DFT results

Task: estimate the MS-B86bl result for Ti3Si [Pm-3n].
Answer: unit cell volume (Z = 2) 125.8 Å³

Task: estimate the MACE-MPA-0 (machine-learned potential) result for SrPbTi2O6 [P4/mmm].
Answer: volume of the unit cell (10 atoms) 124.0 Å³

Q: What does r2SCAN give for Li2NiSb [F-43m]?
A: The volume of the conventional unit cell (16 atoms) is 227.5 Å³.

Q: What does WC give for Sc2GeSiO7 [Cm]?
A: The volume of the conventional unit cell (Z = 2) is 262.1 Å³.

Q: What does r2SCAN give for CsUHfTe5 [Pmma]?
A: The conventional cell volume is 581.8 Å³ and the number of formula units Z is 2.

Task: estimate the PET-MAD-S 1.6 (machine-learned potential) result for BaCdCu2Hg [F222].
Answer: unit cell volume (20 atoms) 458.1 Å³ and volume per atom 22.91 Å³

Q: What does optB88-vdW give for Ga3AlN2As2 [P3m1]?
A: The cell volume V is 137.4 Å³, the number of formula units Z is 1 and the volume per atom is 17.18 Å³.

Q: What does r2SCAN give for La5Ir3 [P4/ncc]?
A: The unit cell volume (32 atoms) is 868.2 Å³ and the volume per atom is 27.13 Å³.

Q: What does r2SCAN give for Cd4ZnS5 [R3m]?
A: The cell volume V (hexagonal axes) is 724.5 Å³ and the number of formula units Z is 3.

Q: What does r2SCAN give for Au3GaBi2 [I4/mmm]?
A: The cell volume V (12 atoms) is 285.5 Å³.

Task: estimate the r2SCAN result for CuAuSiTe3 [Cm].
Answer: unit cell volume (24 atoms) 665.5 Å³ and volume per atom 27.73 Å³

Q: What does r2SCAN give for TiFe2In [P4/mmm] (remark: doubtful)?
A: The cell volume (Z = 1) is 61.41 Å³.